DFT results

At the DFT-r2SCAN level, Ra2YBiO6 (Fm-3m) shows an electric field gradient Vzz at Ra of 0.00 ×10²¹ V/m², an electric field gradient Vzz at Y of 0.00 ×10²¹ V/m², an electric field gradient Vzz at Bi of 0.00 ×10²¹ V/m², an electric field gradient Vzz at O of 8.31 ×10²¹ V/m², an asymmetry parameter of the electric field gradient at O of 0.00 and an O quadrupolar coupling constant CQ (absolute value) of 5.14 MHz.
At the DFT-HSE06 level, Cl6 H2 Te1 (No. 15) shows a calculated smallest direct band-gap energy Eg,dir of 3.80 eV, a calculated band-gap energy (incl. SOC) of 3.53 eV and a calculated direct band gap with SOC of 3.53 eV.
At the r²SCAN+rVV10 level, amorphous As39Se48Te13 (remark: a learned potential made the glass) shows a density (d) of 4.661 g/cm3, an elastic modulus (E) of 15.755 GPa, an average coordination number of 2.403, a bond length (mean) of 2.479 angstrom and a formation energy relative to the pure elements of -0.003 eV atom⁻¹.
At the r²SCAN+U level, Ba1 C2 Co1 O6 (No. 2) shows an O 2p orbital occupancy per atom of 4.9 and a DOS-weighted average of E − E_VBM over occupied O 2p states of -3.72 eV.
According to DD-RSH-CAM, sulfur replacing oxygen in quartz-type germanium dioxide (remark: further charges may be stable) has a ZPL position for electron capture by a center of charge +1 of 5.36 eV, a reorganization energy for electron capture by the q = +1 defect of 1.09 eV, a mean phonon energy Eph for capture of an electron by the +1 charge state of 66 meV, a lower bound on the Huang–Rhys factor S for electron capture in charge state +1 of 16.7, a classical electron capture barrier for charge state +1 of 4.15 eV and an Eem (radiative e⁻ capture, initial charge +1) of 4.26 eV.
According to r²SCAN+rVV10 with HSE06 band edges, Fm-3m SrTe(100) on P63/mmc WSe2(0001) has a ΔEv (SrTe relative to WSe2) of 0.410 eV and a ΔEc (SrTe relative to WSe2) of 1.19 eV.
At the DFT-r2SCAN level, Gd2 Hf2 O5 S2 (No. 139) (300 K) shows a lattice component of thermal conductivity (κl) of 6.9 W/m-K, a κL (isotopically pure) of 7.0 W/m-K, a polycrystalline lattice thermal conductivity (100 nm grain size) of 4.3 W/m-K, a lattice component of thermal diffusivity of 3.4 mm²/s, a constant-volume heat capacity of 2.06 MJ/(m³ K) and a heat-capacity-weighted mean anharmonic linewidth relative to frequency (%) of 2.5.
At the a search for surface states (r²SCAN) level, zinc-blende ZnPo shows a calculated surface bandgap Eg of 0.14 eV.